Calculated properties

We ran DFT-PBEsol on ZrGeO$_4$ [I$\bar{4}$m2, No. 119] and found that its volume of the unit cell is 149.3 Å³ and its number of formula units Z is 2.
We ran vdW-DF-cx on CsHf$_2$N$_3$ [P$\bar{3}$m1, No. 164] and found that its volume of the unit cell is 89.56 Å³ and its number of atoms in the cell is 6.
When In$_4$Ge$_4$Te$_3$S [Pm, No. 6] is calculated with PET-OMat-S+D3(BJ) (machine-learned potential), the volume of the unit cell (12 atoms) is 357.0 Å³.
When Ti$_3$InZn$_2$ [P4/mmm, No. 123] is calculated with DFT-r2SCAN, the volume of the unit cell (Z = 1) is 98.65 Å³.
When Ag2CdSiTe3S [Cm] is calculated with DFT-r2SCAN, the volume of the unit cell (16 atoms) is 463.0 Å³ and the volume per atom is 28.94 Å³.
When CaTaNbRu$_3$ [I4/mmm, No. 139] is calculated with DFT-HSE06, the volume of the unit cell is 410.5 Å³ and the number of formula units Z is 4.
We ran DFT-HSE06 on KBrF$_2$ [C2/m, No. 12] and found that its volume of the unit cell (8 atoms) is 196.2 Å³.
We ran r2SCAN+U+rVV10 on TlCu$_2$OsCl$_8$ [P$\bar{1}$, No. 2] and found that its volume of the unit cell is 290.0 Å³, its number of formula units Z is 1 and its volume per atom is 24.17 Å³.